First-principles data

With r2SCAN+rVV10, we obtain for K3Ru4P5 (space group C2/m) a volume of the conventional unit cell (24 atoms) of 511.4 Å³.

Calculations on Co₃MnSe₄ (space group P2/m) with r2SCAN+rVV10 yield a volume of the conventional unit cell of 130.8 Å³ and a number of formula units Z of 1.